Within r²SCAN, LiAl(SeO4)2 (space group C2/m) is found to have an average electron effective mass of 0.61 mₑ.
Within r2SCAN+rVV10, tetragonal Ba2 Ca2 Sb2 Se1 (space group #139) is found to have an average electron effective mass of 0.29 mₑ.